r²SCAN with HSE06 band edges run on VCu2RbS4 (Ama2), Mg_{Cu}, 4a position (0, 0, 0.26), optimal growth conditions for forming this defect finished: formation energy (E_F = E_g/2) = 1.15 eV
r²SCAN run on Sc2O3 (R-3), in the In2O3 lattice finished: mean distance to the closest neighbouring atom = 2.126 angstrom, Sc-site bond length averaged over the 6 nearest neighbours = 2.182 angstrom
PET-MAD-S 1.6 (machine-learned potential) run on Hf2PdN (P63/mmc) finished: lowest zone-centre optic mode frequency (negative when imaginary) = 36.14 cm-1
r²SCAN run on Nd2SiO4Se (Pbcm), T/K = 600 finished: median mean free path (MFP) of heat-conducting phonons = 5.1 nm, median phonon group velocity (heat-carrying modes) = 2.0 km/s, median lifetime of heat-carrying phonons = 2.6 ps
r²SCAN run on Rb2NpIr3O12 (R-3m) finished: Np-projected spin moment magnitude from a calculation with spin-orbit coupling = 0.93 μB, Ir-projected spin moment magnitude from a calculation with spin-orbit coupling = 0.32 μB, total spin mag. moment incl. SO coupling = 0.23 μB per formula unit
r²SCAN run on Rb2NaInF6 (Fm-3m) finished: cell volume per atom = 16.2 Å³/atom
r²SCAN run on Ru4Nb3Sc (Pmmm) finished: Sc 3d projected DOS at the Fermi level (states/eV per Sc atom) = 0.18, Nb 4d projected DOS at the Fermi level (states/eV per Nb atom) = 1.03, Ru 4d projected DOS at the Fermi level (states/eV per Ru atom) = 0.77
r²SCAN run on GaPdBaGe2 (I-4m2) finished: magnitude of e²qQ/h at the Pd site = 44.3 MHz, maximum palladium nuclear quadrupole resonance (NQR) frequency = 13.3 MHz, zz component of the Ga electric-field-gradient tensor in its principal axis system = -4.38 ×10²¹ V/m², EFG asymmetry parameter η at the Ga site = 0.00, magnitude of e²qQ/h at the Ga site = 18.1 MHz, maximum gallium nuclear quadrupole resonance (NQR) frequency = 9.05 MHz
r²SCAN run on β-Ga2O3, migration of the O vacancy, doubly positive (remark: not checked against measurements) finished: migration barrier for the second-shortest hop (2.65 Å) = 1.78 eV
r²SCAN+rVV10 shifted to the HSE06 gap run on K3TeF (Pm-3m) finished: long-wavelength index of refraction = 1.89, ion-clamped dielectric constant = 3.59, n(589 nm) = 1.98, Abbe number = 14, optical absorption edge at 1 μm⁻¹ (direct transitions only) = 3.50 eV, theoretical optical absorption onset relative to E_g = 0.02 eV
r²SCAN+rVV10 run on NiCa3Sr (Pmn21) finished: Sr 4d projected DOS at the Fermi level (states/eV per Sr atom) = 0.70, Ca 3d projected DOS at the Fermi level (states/eV per Ca atom) = 0.37, Ni 3d projected DOS at the Fermi level (states/eV per Ni atom) = 0.11
r²SCAN with HSE06 band edges run on Os3Ta/a-HfO2 gate stack (remark: a learned potential made the glass; doubtful) finished: E_F − E_v at the interface = 3.742 eV
r²SCAN run on ordered Mg0.5Hg0.5O (C2/c) finished: conduction-band density-of-states effective mass = 0.58 m₀, effective density of states for electrons at T = 300 K = 1.1e+19 cm⁻³, energy offset of the second conduction band from the first = 0.43 eV, hole effective mass = 1.3 m₀, hole density-of-states effective mass = 2.3 m₀, effective DOS N_v (T = 300 K) = 8.6e+19 cm⁻³
r²SCAN+rVV10 run on InSe2 (P21/c), (100) face finished: surface formation energy = 0.15 J/m2
r²SCAN run on Heusler Ru2TaGa (Fm-3m) finished: ε_1 at 633 nm = 27, imaginary part of the dielectric function at 633 nm = 19
r²SCAN+rVV10 run on CsZn2PuBr8 (R-3) finished: conduction-band density-of-states effective mass = 16 m₀, effective density of states for electrons at T = 300 K = 1.6e+21 cm⁻³, energy distance to the next-lowest conduction band with the same spin orientation = 0.00 eV, spin splitting between the conduction band edges = 1.64 eV, hole density-of-states effective mass = 16 m₀, effective DOS N_v (T = 300 K) = 1.7e+21 cm⁻³
r²SCAN with HSE06 band edges run on GaCd2AgS4 (I-42m), Vac_{Ga} (remark: further charges may be stable) finished: FWHM at 300 K of the luminescence from electron capture by a centre of charge 0 = 0.25 eV
r²SCAN shifted to the HSE06 gap run on Bi2CaO4 (R3m) finished: theoretical optical absorption onset relative to E_g = 0.62 eV, optical absorption edge at 10 μm⁻¹ (direct transitions only) = 3.63 eV, direct optical absorption coefficient α at λ = 589 nm = 0.00 per μm, limiting efficiency of a 0.5-micrometre-thick solar cell based on the direct absorption spectrum = 4.1 %
r²SCAN+rVV10 run on cubic AlAs(110)/orthorhombic LaOS(111) interface finished: work of separation = 0.492 J/m2, closest atomic contact across the interface = 2.31 angstrom, interface dipole potential step ΔV = 1.05 eV
PET-OMAD-S (machine-learned potential) run on Al3GaSbAs3 (R3m) finished: cell volume per atom = 24.2 Å³/atom
r²SCAN run on CaYMg2Au4 (P4/mmm) finished: bulk modulus B = 76 GPa
r²SCAN run on ZnRhNiFe (F-43m) finished: volume-normalized absorption cross section of a small nanosphere in water (400–700 nm) = 11 μm²/μm³, volume-normalized absorption cross section of a small nanosphere in water (700–1350 nm) = 5.9 μm²/μm³
r²SCAN run on PtNi3Sc4 (R-3m) finished: cell volume per atom = 16.1 Å³/atom
r²SCAN+SOC run on BeLiSb (P63mc), free carriers (electrons) (remark: The undoped crystal's own electrons and holes change the coefficient by 10 μV/K or more up to 10¹⁸ per cm³ at 900 K, and the second set's often at heavier doping and lower temperature too. Those values hang on the gap, and on giving electrons and holes the same relaxation time. r2SCAN usually makes a gap too narrow. HSE06 gives these bands a gap of 1.12 eV) finished: largest ratio of power factor to scattering time at 300 K with a thermopower of at least 100 μV/K in magnitude = 20 ×10¹⁰ W/(m K² s)